Calculated properties

Q: What does DFT (r2SCAN) give for Ta3Cr2Rh (space group P4/mmm, no. 123)?
A: The unit cell volume (Z = 1) is 90.33 Å³.

Task: estimate the WC result for Ni3CuO (space group Pm-3m, no. 221).
Answer: cell volume V 51.48 Å³ and number of atoms in the cell 5

Task: estimate the hybrid DFT (HSE06) result for BaNiS2 (space group I212121).
Answer: volume of the unit cell (16 atoms) 381.9 Å³

Q: What does HSEsol give for Nb2Au4Cd3 (space group P-3m1, no. 164)?
A: The volume of the conventional unit cell (9 atoms) is 161.3 Å³.

Task: estimate the DFT (r2SCAN) result for CoNiP2 (space group Pmc21, no. 26).
Answer: unit cell volume 94.56 Å³ and number of atoms in the cell 8

Task: estimate the DFT (r2SCAN) result for Rb3V5O14 (space group P31m).
Answer: unit-cell volume (22 atoms) 348.5 Å³

Q: What does DFT (r2SCAN) give for CaTi5O11 (space group Pnma)?
A: The unit cell volume (Z = 4) is 807.2 Å³.

Task: estimate the DFT (PBEsol) result for Hg3ZnS2Te2 (space group P3m1, no. 156) (remark: doubtful).
Answer: unit cell volume 226.0 Å³ and number of formula units Z 1

Task: estimate the CHGNet 0.3.0 (machine-learned potential) result for HfTaTi2O8 (space group Pmmm, no. 47).
Answer: volume of the unit cell 139.6 Å³, number of atoms in the cell 12 and volume per atom 11.63 Å³

Q: What does DFT (r2SCAN) give for Ce2Re2Si2C (space group C2/m)?
A: The cell volume (Z = 2) is 255.1 Å³.

Q: What does SCAN give for cubic CsPbI3?
A: The volume of the unit cell (5 atoms) is 250.6 Å³.

Task: estimate the hybrid DFT (HSE06) result for PdPt3Zn4 (space group P4/mmm, no. 123).
Answer: unit cell volume (8 atoms) 113.9 Å³

Q: What does DFT (PBEsol) give for Fe2Co3Ni3 (space group P-4m2)?
A: The volume of the conventional unit cell is 84.55 Å³ and the number of atoms in the cell is 8.

Q: What does MACE-MPA-0 (machine-learned potential) give for CsKPb2O3 (space group C2)?
A: The unit cell volume is 733.2 Å³ and the number of formula units Z is 4.

Task: estimate the HISS+SOC result for Cd2ZnSSe2 (space group Imm2, no. 44).
Answer: volume of the unit cell 302.4 Å³, number of formula units Z 2 and volume per atom 25.20 Å³

Q: What does r²SCAN+rVV10 give for Cd8SbAsP2I4 (space group P1)?
A: The conventional cell volume is 532.6 Å³, the number of formula units Z is 1 and the volume per atom is 33.29 Å³.

Q: What does DFT-LDA give for PbAl2TiO6 (space group P-3m1)?
A: The volume of the conventional unit cell is 108.4 Å³, the number of formula units Z is 1 and the volume per atom is 10.84 Å³.

Q: What does DFT (r2SCAN) give for CeRu2B2C (space group I4/mmm, no. 139)?
A: The volume of the conventional unit cell (12 atoms) is 150.7 Å³.

Q: What does r²SCAN+rVV10 give for InAlSb2 (space group P-4m2, no. 115)?
A: The volume of the conventional unit cell is 127.0 Å³ and the number of atoms in the cell is 4.

Task: estimate the PET-OMAD-S (machine-learned potential) result for CsAgCl2 (space group P4/nmm, no. 129).
Answer: unit cell volume (Z = 2) 239.5 Å³ and volume per atom 29.93 Å³

Task: estimate the DFT (r2SCAN) result for BaCu2Se3 (space group P21/m, no. 11).
Answer: cell volume V (12 atoms) 285.6 Å³ and volume per atom 23.80 Å³

Q: What does hybrid DFT (HSE06) give for Mg3Y2La (space group P4/mmm, no. 123)?
A: The unit cell volume (Z = 1) is 174.4 Å³.

Task: estimate the DFT (PBEsol) result for Ca2Pd2In (space group Immm, no. 71).
Answer: cell volume V 223.4 Å³, number of formula units Z 2 and volume per atom 22.34 Å³

Task: estimate the r²SCAN+rVV10 result for Na3Br2Cl (space group Immm, no. 71).
Answer: cell volume (Z = 2) 291.6 Å³ and volume per atom 24.30 Å³